Crystal & Space group & Method & Result \\
\hline
La$_4$AsN$_2$Te$_2$ & No. 12 & DFT-HSE06 & calculated direct band gap 0.81 eV \\
SiNCl & No. 29 & DFT-HSE06 & calculated direct band gap 7.07 eV; calculated electronic band gap E$_g$ with SOC included 6.96 eV \\
AuK$_2$CsO$_2$ & No. 62 & DFT-HSE06 & calculated direct band gap 3.47 eV; calculated electronic band gap E$_g$ with SOC included 3.29 eV; calculated lowest direct bandgap including spin-orbit interaction 3.36 eV \\
K2Tl3InCl6 & C2/m & DFT-HSE06 & calculated direct band gap 3.06 eV; calculated electronic band gap E$_g$ with SOC included 2.93 eV; calculated lowest direct bandgap including spin-orbit interaction 2.93 eV \\